α-Th(100) on a cubic HfN(100) substrate by r2SCAN+rVV10 -> work of separation 2.17 J/m², shortest distance across 2.77 Å, contact potential 1.26 eV
BaAuSn [P-6m2] by AM05 -> density of states within about 0.2 eV of the Fermi level 0.507 states/eV per atom, mean Fermi velocity 4.832 10⁵ m/s
Ca2Mg4Te5S [C2/m] by r²SCAN -> longitudinal speed of sound in a polycrystal 4.440 km/s, transverse speed of sound in a polycrystal 2.549 km/s, elastic Debye temperature 281.8 K
AgAu$_{2}$BiO [P1, No. 1] by r2SCAN+rVV10 -> density 12.66 g/cm³, energy above competing phases 61 meV/atom, cohesive energy 3.66 eV/atom, states at Fermi level 0.19 per eV per atom
ScPt$_{6}$In [P4/mmm, No. 123] by r²SCAN -> volume 16.0 Å³ per atom
Cs$_{4}$CaNp$_{3}$O$_{12}$ [Im-3m, No. 229] by r²SCAN -> energy above hull 30 meV/atom, cohesive energy 5.44 eV/atom, density 7.25 g/cm³, formation energy with spin-orbit coupling -2.869 eV/atom
KLaZnS$_{3}$ [Pnma, No. 62] by HSE06 -> computed least direct gap 3.35 eV, computed band gap with spin-orbit coupling 3.35 eV
VCrPt$_{14}$ [P4/mmm, No. 123] by r²SCAN -> states at Fermi level with spin-orbit coupling 1.15 per eV per atom, cohesive energy with spin-orbit coupling 5.24 eV/atom